Q: What does PET-OMat-S (machine-learned potential) give for Zn3SSeTe [P3m1, No. 156]?
A: The cell volume (12 atoms) is 292.2 Å³.

Task: estimate the vdW-DF2 result for Co2Ni2AsP [Imma].
Answer: cell volume (24 atoms) 313.5 Å³

Q: What does r2SCAN give for CuHg2GaS4 [I-4, No. 82]?
A: The cell volume (Z = 2) is 351.7 Å³ and the volume per atom is 21.98 Å³.

Task: estimate the r2SCAN result for PtSi2 [Pnnm, No. 58].
Answer: cell volume (6 atoms) 95.89 Å³

Task: estimate the r2SCAN result for FeIr2Rh [I-4m2].
Answer: cell volume (Z = 2) 109.7 Å³

Q: What does PBEsol give for SrPd3Au2 [P6/mmm, No. 191]?
A: The cell volume is 114.6 Å³, the number of formula units Z is 1 and the volume per atom is 19.10 Å³.

Q: What does PET-OMAD-S (machine-learned potential) give for NbVMo2 [P4/mmm, No. 123]?
A: The cell volume is 60.84 Å³, the number of atoms in the cell is 4 and the volume per atom is 15.21 Å³.

Task: estimate the TPSS result for MnNi2Al [Fm-3m].
Answer: cell volume 189.0 Å³ and number of atoms in the cell 16

Q: What does rigid-ion Morse (force field) give for Ti2GeO6 [C2, No. 5] (remark: doubtful)?
A: The cell volume (18 atoms) is 332.5 Å³.

Q: What does r2SCAN give for SiGe [P3m1]?
A: The cell volume is 128.2 Å³ and the number of formula units Z is 3.

Q: What does SevenNet-l3i5 (machine-learned potential) give for Pb3Ge5 [Pmm2, No. 25]?
A: The cell volume is 243.3 Å³, the number of atoms in the cell is 8 and the volume per atom is 30.41 Å³.

Task: estimate the r2SCAN result for Pb2FeSbO6 [C2, No. 5].
Answer: cell volume 560.8 Å³ and number of atoms in the cell 40

Task: estimate the r2SCAN+D3 result for cubic antimony(III) oxide.
Answer: cell volume 1374 Å³, number of formula units Z 16 and volume per atom 17.18 Å³

Task: estimate the r2SCAN+rVV10 result for niobium disulphide [P63/mmc, No. 194].
Answer: cell volume (6 atoms) 116.2 Å³

Q: What does r2SCAN give for Al2AsSb [Pmn21, No. 31]?
A: The cell volume is 208.3 Å³ and the number of formula units Z is 2.

Q: What does PBEsol give for AlBN2 [Pmc21, No. 26]?
A: The cell volume (Z = 2) is 64.36 Å³.

Task: estimate the PBE result for Ru2BeAl [Fm-3m].
Answer: cell volume 197.6 Å³ and number of atoms in the cell 16

Task: estimate the r2SCAN result for HfSnO4 [P2/c, No. 13].
Answer: cell volume 145.1 Å³ and number of atoms in the cell 12

Q: What does PET-OMat-S (machine-learned potential) give for CdMgSSe [Cm, No. 8]?
A: The cell volume is 422.3 Å³, the number of atoms in the cell is 16 and the volume per atom is 26.40 Å³.

Task: estimate the r2SCAN result for Cu3Ag [P-1, No. 2].
Answer: cell volume 103.7 Å³, number of formula units Z 2 and volume per atom 12.96 Å³

Task: estimate the r2SCAN result for SrCaZr2O6 [P4/mmm, No. 123].
Answer: cell volume 141.1 Å³, number of formula units Z 1 and volume per atom 14.11 Å³

Task: estimate the PET-OMat-S (machine-learned potential) result for In2AlGa5Sb2As6 [Fmm2].
Answer: cell volume 1713 Å³ and number of atoms in the cell 64

Task: estimate the r2SCAN result for AgAlGeSe4 [I-4, No. 82].
Answer: cell volume 356.4 Å³ and number of atoms in the cell 14

Task: estimate the PET-OMat-S (machine-learned potential) result for Ag2S3 [Fdd2, No. 43] (remark: doubtful: it relaxed to a cell whose proportions differ from the given one's by over 8%).
Answer: cell volume (Z = 8) 1020 Å³ and volume per atom 25.50 Å³